{"compound": "Bi3Ga3Zr10", "space_group": "P-62m", "method": "r2SCAN", "principal EFG component Vzz at the Ga site [×10²¹ V/m²]": 6.05, "η of the EFG at Ga": 0.77, "absolute value of the nuclear quadrupole coupling constant of gallium [MHz]": 25.0, "frequency of the uppermost Ga NQR line [MHz]": 13.7, "principal EFG component Vzz at the Bi site [×10²¹ V/m²]": 23.5, "η of the EFG at Bi": 0.94}
{"compound": "3C-CSi", "space_group": "F-43m", "system": "chlorine atom occupying a carbon lattice site (Cl_{C})", "method": "DD-RSH-CAM", "remark": "further charges may be stable", "zero-phonon line energy E_ZPL for capture of a hole by the defect with charge +2 [eV]": 1.52, "lattice relaxation energy for hole capture by the +2 charge state [eV]": 0.12, "PL band maximum ħω_max for radiative capture of a VBM hole in charge state +2 [eV]": 1.40, "free-to-bound emission linewidth at 300 K (hole capture in charge state +2) [eV]": 0.19}
{"compound": "AlTi", "space_group": "I4_1/amd", "method": "r2SCAN", "density of states at the Fermi energy [per eV per atom]": 0.42}
{"compound": "B2F8KRb", "space_group": "R-3m", "method": "r2SCAN", "VB1–VB2 splitting [eV]": 0.00}
{"compound": "HfZnZr6", "space_group": "Pm-3", "method": "r2SCAN", "R(450 nm) [%]": 58, "R(550 nm) [%]": 64, "R(633 nm) [%]": 64, "R(650 nm) [%]": 64}
{"compound": "monolayer magnesium bromide stacked on monolayer zirconium diselenide", "method": "r2SCAN+rVV10 with HSE06 band edges", "remark": "this method failed a lab check: barrier for holes", "valence band discontinuity ΔEv (positive if higher in the bottom layer) [eV]": 2.04}
{"compound": "CoF6Pt", "space_group": "R-3", "system": "+1.6% biaxial strain in (10-10), no Poisson relaxation", "method": "SevenNet-l3i5 (machine-learned potential)", "E(ε) − E(0) [meV/atom]": 1.728, "mean in-plane normal stress in the tension-positive convention [GPa]": 1.230}
{"compound": "rhombohedral Sb2Te3", "space_group": "R-3m", "system": "holes", "method": "HSE06 with spin–orbit coupling", "thermopower S with 1e+18 carriers/cm³ at 900 K [uV/K]": 35, "thermopower S with 1e+19 carriers/cm³ at 900 K [uV/K]": 119, "thermopower S with 1e+20 carriers/cm³ at 900 K [uV/K]": 212, "thermopower S with 1e+21 carriers/cm³ at 900 K [uV/K]": 86}